Compound  Symmetry  Functional  Result
CaLaTe2  P4/mmm  HSE12  volume of the unit cell 132.3 Å³; number of atoms in the cell 4; volume per atom 33.08 Å³
ordered Mg0.75Hg0.25Se  R-3m  PET-OMAD-S (machine-learned potential)  volume of the conventional unit cell (hexagonal axes, 24 atoms) 504.0 Å³
La9Mg3Co2  P-3m1  r²SCAN  conventional cell volume (14 atoms) 457.2 Å³
RuAt2  Fd-3m  r²SCAN  unit cell volume (Z = 16) 1568 Å³
ThSbTe  P4/nmm  r²SCAN+rVV10  unit cell volume (6 atoms) 179.7 Å³
BaSrAg2Sb2  P-3m1  PET-MAD-S 1.6+D3(BJ) (machine-learned potential)  unit cell volume (6 atoms) 175.9 Å³; volume per atom 29.32 Å³
KCuMn2Br8  P-3  r²SCAN+U+rVV10  unit-cell volume 340.7 Å³; number of atoms in the cell 12
CaLa2Pd4Ga3  P-4m2  r²SCAN  volume of the conventional unit cell 210.4 Å³; number of formula units Z 1
Lu3TaO7  C2221  r²SCAN  volume of the conventional unit cell 561.0 Å³; number of formula units Z 4
PbCo7F16  C2  r²SCAN+U  cell volume 592.8 Å³; number of formula units Z 2; volume per atom 12.35 Å³
TmNi4Cd  F-43m  r²SCAN  unit cell volume (Z = 4) 330.5 Å³
LaNiBN  P4/nmm  GGA-PBEsol  volume of the unit cell 101.2 Å³; number of formula units Z 2
PdAu7  Fm-3m  LDA  cell volume V 521.7 Å³; number of atoms in the cell 32; volume per atom 16.30 Å³
Ba2ZrO2Se2  I4/mmm  SevenNet-0 (machine-learned potential)  conventional cell volume 325.0 Å³; number of formula units Z 2
Na3Ce2MnSe6  C2/m  r²SCAN+rVV10  volume of the conventional unit cell 605.0 Å³; number of atoms in the cell 24
C4N5S3Cl3  P21/m  r²SCAN+rVV10  unit cell volume 498.9 Å³; number of formula units Z 2; volume per atom 16.63 Å³
Ti3Au  P4/mmm  GGA-PBEsol  volume of the unit cell 66.00 Å³; number of formula units Z 1
cubic MnZrF6  -  PET-OMat-S (machine-learned potential)  cell volume 576.6 Å³; number of formula units Z 4
Si  -  rev-vdW-DF2  unit-cell volume 162.6 Å³; number of atoms in the cell 8; volume per atom 20.32 Å³
Hf2Zr2CN3  R3m  PET-OMat-S (machine-learned potential)  unit-cell volume (hexagonal axes, Z = 3) 291.4 Å³; volume per atom 12.14 Å³
Mg2Pd  I4/mmm  r²SCAN+rVV10  unit cell volume 105.4 Å³; number of atoms in the cell 6
CsRhAuAs  P4/nmm  GGA-PBE  unit cell volume (8 atoms) 218.1 Å³
BaThS3  Pnma  r²SCAN  unit cell volume 538.0 Å³; number of atoms in the cell 20
CsAgC2  P42/mmc  HSE06  unit cell volume 250.9 Å³; number of atoms in the cell 8; volume per atom 31.37 Å³
LaUO4  R-3m  r²SCAN  unit cell volume (hexagonal axes, Z = 3) 252.2 Å³
Sr2TiVN4  P4mm  r²SCAN  cell volume V 113.4 Å³; number of atoms in the cell 8
Ag5Bi  Cmmm  r²SCAN  unit cell volume (Z = 2) 232.7 Å³
SnHf2SiO8  Pmmn  GGA-PBEsol  cell volume 266.5 Å³; number of atoms in the cell 24
ScTeS  Cmcm  r²SCAN+rVV10  cell volume 299.2 Å³; number of atoms in the cell 12
Mn2Si  C2/m  r²SCAN  cell volume V 1226 Å³; number of atoms in the cell 96
CsRb2KCl4  P2/m  r²SCAN+rVV10  unit cell volume 285.2 Å³; number of formula units Z 1
TaNbCN  Pmm2  GGA-PBE  unit cell volume (4 atoms) 45.36 Å³